First-principles data

m-zirconium oxide, pair made of N replacing O and Sc replacing Zr | HSE06 (remark: the host may rearrange around N_O–Sc_Zr(+3)) | (+2/+3) level relative to the valence band maximum 1.58 eV | (+2/+3) level's depth below the conduction band minimum 3.62 eV
SrLaGa<sub>3</sub>O<sub>7</sub> (space group #35), Ga vacancy, site 4e at 0 0.36 0.54 | r2SCAN with HSE06 band edges | (-1/0) level relative to the valence band maximum 2.12 eV | (-1/0) level's depth below the conduction band minimum 2.93 eV | (-2/-1) level relative to the valence band maximum 2.41 eV | (-2/-1) level's depth below the conduction band minimum 2.64 eV | (-3/-2) level relative to the valence band maximum 2.53 eV | (-3/-2) level's depth below the conduction band minimum 2.51 eV
beta-calcium nitride, native Ca interstitial | HSE06 (remark: further charges may be stable) | (+1/+2) level relative to the valence band maximum 1.64 eV | (+1/+2) level's depth below the conduction band minimum 0.07 eV | (0/+1) level relative to the valence band maximum 1.70 eV | (0/+1) level's depth below the conduction band minimum 0.02 eV
Pb<sub>2</sub>NbO<sub>2</sub>(SeO<sub>3</sub>)<sub>2</sub>Cl (space group #4), Cl-on-O antisite, site 2a at 0.33 0.51 0.76 | DD-RSH-CAM | (0/+1) level relative to the valence band maximum 3.41 eV | (0/+1) level's depth below the conduction band minimum 1.24 eV | (-1/0) level relative to the valence band maximum 3.50 eV | (-1/0) level's depth below the conduction band minimum 1.16 eV
Li<sub>4</sub>SrP<sub>2</sub> (space group #166), Sm replacing Sr | HSE06 (remark: 4f levels left out) | (0/+1) level relative to the valence band maximum 1.62 eV | (0/+1) level's depth below the conduction band minimum 0.03 eV
hafnium disulphide (space group #194), N replacing S | HSE06 (remark: further charges may be stable) | (-1/+1) level relative to the valence band maximum 0.13 eV | (-1/+1) level's depth below the conduction band minimum 1.75 eV
NdCuS2 (space group P21/c), Cu vacancy | r2SCAN with HSE06 band edges (remark: 4f levels left out) | (-1/0) level relative to the valence band maximum 0.03 eV | (-1/0) level's depth below the conduction band minimum 2.04 eV
NbS<sub>4</sub> (space group #15), Nb vacancy | HSE06 (remark: further charges may be stable; From another starting structure this defect rearranged the whole cell, so a lower form exists, its energies are upper limits, and its levels may be wrong) | (-1/0) level relative to the valence band maximum 0.91 eV | (-1/0) level's depth below the conduction band minimum 0.70 eV | (-2/-1) level relative to the valence band maximum 1.45 eV | (-2/-1) level's depth below the conduction band minimum 0.15 eV
MgSn(BO3)2 (space group R-3), Be on B's site | r2SCAN with HSE06 band edges | (-1/0) level relative to the valence band maximum 2.00 eV | (-1/0) level's depth below the conduction band minimum 3.85 eV
HgBeSe<sub>2</sub> (space group #33), Al replacing Be | HSE06 | (0/+1) level relative to the valence band maximum 1.91 eV | (0/+1) level's depth below the conduction band minimum 0.01 eV
NiAs-type BaO (space group P63/mmc), Y on Ba's site | r2SCAN with HSE06 band edges (remark: further charges may be stable) | (0/+1) level relative to the valence band maximum 3.79 eV | (0/+1) level's depth below the conduction band minimum 0.02 eV
MgHgCd<sub>2</sub>Se<sub>4</sub> (space group #121), Hg vacancy | r2SCAN+rVV10 with HSE06 band edges | (-2/-1) level relative to the valence band maximum 0.97 eV | (-2/-1) level's depth below the conduction band minimum 0.64 eV
Zn2SnSe4 (space group I-4), interstitial H | HSE06 (remark: further charges may be stable) | (-1/+1) level relative to the valence band maximum 1.68 eV | (-1/+1) level's depth below the conduction band minimum 0.09 eV
Ca<sub>2</sub>VO<sub>4</sub>Cl (space group #57), S replacing Cl | HSE06 | (-1/0) level relative to the valence band maximum 2.79 eV | (-1/0) level's depth below the conduction band minimum 2.14 eV
Sn<sub>3</sub>TeSe<sub>8</sub> (space group #166), native Sn interstitial | HSE06 (remark: further charges may be stable) | (+1/+2) level relative to the valence band maximum 0.26 eV | (+1/+2) level's depth below the conduction band minimum 0.05 eV | (0/+1) level relative to the valence band maximum 0.29 eV | (0/+1) level's depth below the conduction band minimum 0.01 eV
AgMg<sub>2</sub>AlTe<sub>4</sub> (space group #121), Be replacing Al | r2SCAN+rVV10 with HSE06 band edges | (-1/0) level relative to the valence band maximum 0.47 eV | (-1/0) level's depth below the conduction band minimum 2.20 eV
IrF3 (space group R-3c), interstitial H | r2SCAN with HSE06 band edges | (-1/+1) level relative to the valence band maximum 1.52 eV | (-1/+1) level's depth below the conduction band minimum 1.70 eV
Ca3Al2Si3O12 (space group Ia-3d), Ca vacancy | DD-RSH-CAM | (-2/-1) level relative to the valence band maximum 3.22 eV | (-2/-1) level's depth below the conduction band minimum 5.96 eV
RbLiMoO4 (space group Cc), interstitial O | r2SCAN with HSE06 band edges | (0/+1) level relative to the valence band maximum 1.14 eV | (0/+1) level's depth below the conduction band minimum 5.00 eV | (-1/0) level relative to the valence band maximum 3.79 eV | (-1/0) level's depth below the conduction band minimum 2.35 eV | (-2/-1) level relative to the valence band maximum 4.76 eV | (-2/-1) level's depth below the conduction band minimum 1.38 eV
strontium gallate (space group #14), native Ga interstitial | DD-RSH-CAM | (+1/+3) level relative to the valence band maximum 4.54 eV | (+1/+3) level's depth below the conduction band minimum 2.39 eV
zircon-type lutetium orthovanadate (space group #141), vanadium vacancy | r2SCAN with HSE06 band edges (remark: further charges may be stable) | (-5/-4) level relative to the valence band maximum 4.01 eV | (-5/-4) level's depth below the conduction band minimum 0.47 eV
Ca2Mg2GeSi (space group P4mm), N on Si's site | r2SCAN with HSE06 band edges | (0/+1) level relative to the valence band maximum 0.36 eV | (0/+1) level's depth below the conduction band minimum 0.13 eV
silver tantalate (space group #167), Ta-on-Ag antisite | r2SCAN with HSE06 band edges (remark: further charges may be stable) | (+3/+4) level relative to the valence band maximum 3.36 eV | (+3/+4) level's depth below the conduction band minimum 0.02 eV | (+2/+3) level relative to the valence band maximum 3.36 eV | (+2/+3) level's depth below the conduction band minimum 0.01 eV | (+1/+2) level relative to the valence band maximum 3.37 eV | (+1/+2) level's depth below the conduction band minimum 0.00 eV
delafossite LaCuO2 (space group R-3m), Zr on La's site | r2SCAN with HSE06 band edges | (-1/+1) level relative to the valence band maximum 3.17 eV | (-1/+1) level's depth below the conduction band minimum 0.70 eV
Mg2CdSe3 (space group Cc), Cd on Se's site, site 4a at 0.37 0.09 0.12 | HSE06 | (0/+1) level relative to the valence band maximum 1.94 eV | (0/+1) level's depth below the conduction band minimum 0.94 eV
Ca<sub>5</sub>Si<sub>2</sub>N<sub>6</sub> (space group #12), interstitial H | DD-RSH-CAM | (-1/+1) level relative to the valence band maximum 2.60 eV | (-1/+1) level's depth below the conduction band minimum 1.77 eV
CaHfS3 (space group Pnma), F on S's site, site 4c at 0.47 0.25 0.62 | r2SCAN with HSE06 band edges | (0/+1) level relative to the valence band maximum 2.33 eV | (0/+1) level's depth below the conduction band minimum 0.01 eV
Li3BN2 (space group P21/c), O on N's site, site 4e at 0.49 0.2 0.13 | r2SCAN with HSE06 band edges | (0/+1) level relative to the valence band maximum 3.36 eV | (0/+1) level's depth below the conduction band minimum 1.34 eV | (-1/0) level relative to the valence band maximum 3.68 eV | (-1/0) level's depth below the conduction band minimum 1.02 eV
Cd<sub>2</sub>TeSe (space group #115), Te-on-Cd antisite | r2SCAN+rVV10 with HSE06 band edges (remark: further charges may be stable) | (+1/+2) level relative to the valence band maximum 0.14 eV | (+1/+2) level's depth below the conduction band minimum 1.21 eV | (0/+1) level relative to the valence band maximum 0.49 eV | (0/+1) level's depth below the conduction band minimum 0.86 eV
HZO (space group #7), pair made of Ga replacing Hf and Y replacing Zr, an ordered alloy | PBE0 (remark: the host may rearrange around Ga_Hf–Y_Zr(+1)) | (0/+1) level relative to the valence band maximum 0.88 eV
sodium bismuthide (space group #165), Na vacancy, site 12g at 0.02 0.35 0.42 | HSE06 | (-1/0) level relative to the valence band maximum 0.07 eV | (-1/0) level's depth below the conduction band minimum 0.16 eV
CdO (space group Fm-3m), In on Cd's site | HSE06 | (0/+1) level relative to the valence band maximum 0.90 eV | (0/+1) level's depth below the conduction band minimum 0.00 eV